First-principles data

* Y₂Pd₃GaGe₄ (space group P-4m2, tetragonal): r²SCAN Y 4d electron count per atom (filled states) 2.0, EF-referenced center of mass of the occupied Y 4d partial DOS -2.75 eV, Pd 4d electron count per atom (filled states) 9.2, EF-referenced center of mass of the occupied Pd 4d partial DOS -3.90 eV, Ga 4s electron count per atom (filled states) 1.0, EF-referenced center of mass of the occupied Ga 4s partial DOS -7.69 eV
* CaCu₃Ni₄O₁₂ (space group Im-3, cubic): r2SCAN+DMFT at 600 K proportion of states on the magnetic ions at the poorer edge of the DMFT band gap, defined as 0 if the gap is absent or set by a broad band 0.00 %
* ScHBrCl (space group P6₃mc, hexagonal): r2SCAN+rVV10 root-mean-square displacement of Sc along one axis at 298 K 0.089 Å, root-mean-square displacement of H along one axis at 298 K 0.144 Å, root-mean-square displacement of Br along one axis at 298 K 0.097 Å, root-mean-square displacement of Cl along one axis at 298 K 0.102 Å
* MnSn₂SbS₅ (space group Cmc2₁, orthorhombic), antimony-121 Mössbauer spectra: r2SCAN+rVV10 Sb Mössbauer shift δ (w.r.t. InSb) -6.73 mm/s, Mössbauer quadrupole coupling of antimony 1.97 mm/s, principal component of the electric field gradient at the antimony site -4.49 ×10²¹ V/m², η of the EFG at Sb 0.43
* In₃Se₂ (space group Fdd2, orthorhombic): r2SCAN+rVV10 calculated bandgap energy 0.00 eV
* In2AlN3 (space group Cmc21), C on N's site, site 8b at 0.15 0.18 0.6: r2SCAN with HSE06 band edges 300 K emission peak width (FWHM) for capture of a VBM hole by the -1 charge state 0.36 eV
* In4SbSe3 (space group I4/mmm): r2SCAN+rVV10 K0 61 GPa
* Ta₂W₄Mo (space group R-3m, rhombohedral): HSE calculated bandgap energy 0.00 eV
* C₂H₁₀As₂N₂O₄ (space group C2/c, monoclinic): r2SCAN+rVV10 ratio of bulk to shear moduli (K/G) 2.21, longitudinal sound velocity vL 3.66 km/s, shear sound velocity 1.95 km/s, vm 2.18 km/s, characteristic Debye temperature Θ 304 K, theoretical minimum κL 0.93 W/m·K
* ordered Cd₀.₂Hg₀.₈Se₀.₄Te₀.₆ (space group I-4m2, tetragonal): Stillinger-Weber (force field) lowest zone-centre optic mode frequency (negative when imaginary) 31.93 cm-1
* KYS₂ (space group R-3m, rhombohedral), temp. 300 K: r2SCAN+rVV10 phonon frequency at 50% of cumulative κ_lat (grain size 100 nm) 89 cm-1, phonon frequency at 90% of cumulative κ_lat (grain size 100 nm) 167 cm-1
* Sn4C2TeSe (space group P-6m2): GGA-PBEsol electronic density of states near the Fermi level (within about 0.2 eV) 0.409 states/eV per atom, arithmetic mean of the Voigt and Reuss shear moduli 31.18 GPa, Hill-averaged Young's modulus 83.12 GPa, single-crystal elastic constant C11 112.9 GPa, single-crystal elastic constant C12 53.41 GPa, single-crystal elastic constant C13 75.41 GPa
* CsGeH (space group P2₁/m, monoclinic): r2SCAN+rVV10 calculated bandgap energy 0.70 eV
* P6₃mc CdS(10-10) on I4/m Ga₂Te₅(100): r2SCAN+rVV10 work of separation 0.338 J/m², shortest film–substrate distance 2.92 Å, dipole potential step across the interface 0.457 eV
* P6₃/mmc MoS₂(0001) on Pa-3 SrN₂O₆(111): r2SCAN+rVV10 work of separation 0.20 J/m², shortest film–substrate distance 3.08 Å, dipole potential step across the interface 0.01 eV
* CuFeI₂Cl₂ (space group C2, monoclinic): r2SCAN+U+rVV10 shifted to the HSE06 gap real part of the refractive index at 589 nm with the electric field 24° off the a axis 2.74, RI at 589 nm (vibration direction 39° from b) 3.09, n (λ = 589 nm, E at 44° to c) 3.45